Calculations on SrCd3Ti4O12 [Im-3] with r2SCAN yield an average net Bader charge per Sr atom of 1.62 e, an average net Bader charge per Cd atom of 1.35 e, an average net Bader charge per Ti atom of 2.35 e and an average net Bader charge per O atom of -1.26 e.